Calculated properties

* AgMgIn4Se8 in R3m: r2SCAN+rVV10 energy above hull 51 meV/atom, cohesive energy 3.33 eV/atom, states at Fermi level 0.71 per eV per atom, unenhanced Sommerfeld coefficient 23.5 mJ/(mol K²), density 5.67 g/cm³